Simulation summary

1. hexagonal lanthanum sesquioxide in P-3m1: PBEsol volume of the unit cell 79.81 Å³, number of formula units Z 1
2. cobalt phosphosulphide (CoPS) in P2_13: r²SCAN conventional cell volume (Z = 4) 157.9 Å³, volume per atom 13.16 Å³
3. SnOs2Ti3O in Fd-3m: r²SCAN unit cell volume 1630 Å³, number of formula units Z 16
4. α-strontium metasilicate in C2/c: PBEsol unit cell volume 889.5 Å³, number of atoms in the cell 60
5. AgYOS in I-4m2: PBEsol volume of the conventional unit cell (16 atoms) 280.9 Å³
6. AlNiSc2 in Pmm2: SCAN+rVV10 unit cell volume 70.12 Å³, number of formula units Z 1
7. TiTa2N3 in P-6: optB88-vdW unit-cell volume (Z = 1) 66.91 Å³
8. CdSb2S3Br2 in C2/m: r2SCAN+D4 volume of the conventional unit cell 854.7 Å³, number of atoms in the cell 32